Simulation summary

DFT-r2SCAN predicts that Ba on Hf's site in monoclinic HfO2 (P21/c) (remark: the host may rearrange around Ba_Hf(0)) has a metastable (0/−) acceptor level above the valence band of 0.71 eV.
DFT-HSE06 gives the vacancy–nitrogen complex (V_{O}–N_{O}) in anatase titanium(IV) oxide (remark: N_O–v_O(+1) is lower with its parts further apart; a level of N_O–v_O may be missing) a metastable (2+/+) double donor level above the valence band of 1.80 eV and a metastable (2+/+) double donor level below the conduction band of 1.85 eV.
DFT-HSE06 gives N on O's site next to interstitial H in monoclinic ZrO2 (P21/c) a metastable (4+/3+) transition level above the valence band of 1.52 eV, a metastable (4+/3+) transition level below the conduction band of 3.69 eV, a metastable (3+/2+) triple donor level above the valence band of 0.74 eV, a metastable (3+/2+) triple donor level below the conduction band of 4.47 eV, a metastable (2+/+) double donor level above the valence band of 2.23 eV and a metastable (2+/+) double donor level below the conduction band of 2.98 eV.
DFT-r2SCAN gives a fluorine substitutional on nitrogen (F_{N}) in wurtzite gallium mononitride a metastable (2+/+) double donor level above the valence band of 2.27 eV and a metastable (+/0) donor level above the valence band of 1.91 eV.
DFT-r2SCAN predicts that the copper–gallium complex (Cu_{i}–Ga_{Si}) in quartz (silicon(IV) oxide) (P3221) has a metastable (0/−) acceptor level above the valence band of 6.45 eV.
DFT-HSE06 predicts that the copper–carbon complex (Cu_{i}–C_{O}) in corundum (aluminum(III) oxide) (remark: the host may rearrange around C_O–Cu_i(+3); a level of C_O–Cu_i may be missing) has a metastable (3+/2+) triple donor level above the valence band of 2.42 eV and a metastable (3+/2+) triple donor level below the conduction band of 5.69 eV.
DFT-r2SCAN predicts that the oxygen–oxygen complex (O_{N}–O_{N}) in sinoite (disilicon dinitride oxide) (remark: the host may rearrange around O_N–O_N(0)) has a metastable (+/0) donor level above the valence band of 2.11 eV.
DFT-HSE06 gives the yttrium–scandium complex (Y_{Zr}–Sc_{Hf}) in ordered Hf0.5Zr0.5O2 (Pc) (an ordered alloy) a metastable (0/−) acceptor level above the valence band of 1.19 eV, a metastable (0/−) acceptor level below the conduction band of 4.40 eV, a metastable (−/2−) double acceptor level above the valence band of 0.94 eV and a metastable (−/2−) double acceptor level below the conduction band of 4.65 eV.
DFT-r2SCAN gives the vacancy–nitrogen complex (V_{Zn}–N_{Se}) in zinc-blende ZnSe (remark: N_Se–v_Zn can rearrange into a lower defect) a metastable (−/2−) double acceptor level above the valence band of 0.41 eV.
DFT-HSE06 gives the vacancy–germanium complex (V_{O}–Ge_{Y}) in C-type yttrium sesquioxide a metastable (0/−) acceptor level above the valence band of 4.30 eV and a metastable (0/−) acceptor level below the conduction band of 1.35 eV.
PBE0 predicts that a vacancy on the oxygen sublattice (V_{O}) in zincite (zinc monoxide) has a metastable (2+/+) double donor level above the valence band of 2.27 eV and a metastable (+/0) donor level above the valence band of 1.73 eV.
DFT-r2SCAN predicts that the oxygen–silicon complex (O_{i}–Si_{C}) in 4H-carborundum (remark: the host may rearrange around Si_C–O_i(+4); Si_C–O_i(+4) may not be converged) has a metastable (4+/3+) transition level above the valence band of -0.04 eV.
DFT-HSE06 gives the nitrogen–nitrogen complex (N_{O}–N_{O}) in hexagonal lanthanum sesquioxide (remark: a level of N_O–N_O may be missing) a metastable (0/−) acceptor level above the valence band of 3.28 eV, a metastable (0/−) acceptor level below the conduction band of 2.03 eV, a metastable (−/2−) double acceptor level above the valence band of 2.46 eV and a metastable (−/2−) double acceptor level below the conduction band of 2.85 eV.
DFT-HSE06 gives C on O's site next to Hf on In's site in bixbyite In2O3 (Ia-3) (remark: C_O–Hf_In(+2) has rearranged away from the named sites) a metastable (3+/2+) triple donor level above the valence band of 1.91 eV, a metastable (3+/2+) triple donor level below the conduction band of 0.70 eV, a metastable (2+/+) double donor level above the valence band of 2.59 eV and a metastable (2+/+) double donor level below the conduction band of 0.01 eV.